First-principles data

crystal; symmetry; theory; volume of the unit cell (hexagonal axes) [Å³]; number of formula units Z; volume per atom [Å³]
rhombohedral CsBiSTe; R3m; DFT-r2SCAN; 429.4; 3; 35.78